Q: What does PBEsol give for tetragonal Sc2BiSb in P4/mmm, #123?
A: The unit-cell volume is 101.5 Å³ and the number of atoms in the cell is 4.